DFT results

According to DFT (PBEsol), BiGeHgSb (P-4, #81) (superlattice period 2 + 2) has a volume of 33 Å³/atom.
According to rVV10, AlMgTe4Tl (I-4, #82) has a volume of 35 Å³/atom.